First-principles data

Tb6OsI10 in P-1 | r2SCAN+rVV10 | heat capacity at constant volume (50 K): 255 J/(mol K) | heat capacity at constant volume (100 K): 364 J/(mol K) | heat capacity at constant volume (200 K): 406 J/(mol K) | heat capacity at constant volume (298 K): 416 J/(mol K) | heat capacity at constant volume (600 K): 422 J/(mol K) | heat capacity at constant volume (1000 K): 423 J/(mol K)
CaY2Te4 in P2/m | r2SCAN+rVV10 | heat capacity at constant volume (50 K): 80.5 J/(mol K) | heat capacity at constant volume (100 K): 136.5 J/(mol K) | heat capacity at constant volume (200 K): 163.8 J/(mol K) | heat capacity at constant volume (298 K): 169.4 J/(mol K) | heat capacity at constant volume (600 K): 173.6 J/(mol K) | heat capacity at constant volume (1000 K): 174.3 J/(mol K)
PBr7 in Pnma | r2SCAN+rVV10 | heat capacity at constant volume (50 K): 106.4 J/(mol K) | heat capacity at constant volume (100 K): 148.8 J/(mol K) | heat capacity at constant volume (200 K): 176.8 J/(mol K) | heat capacity at constant volume (298 K): 187.2 J/(mol K) | heat capacity at constant volume (600 K): 196.0 J/(mol K) | heat capacity at constant volume (1000 K): 198.4 J/(mol K)
Y7ScO12 in C2/c | r2SCAN | heat capacity at constant volume (50 K): 42 J/(mol K) | heat capacity at constant volume (100 K): 150 J/(mol K) | heat capacity at constant volume (200 K): 320 J/(mol K) | heat capacity at constant volume (298 K): 400 J/(mol K) | heat capacity at constant volume (600 K): 470 J/(mol K) | heat capacity at constant volume (1000 K): 488 J/(mol K)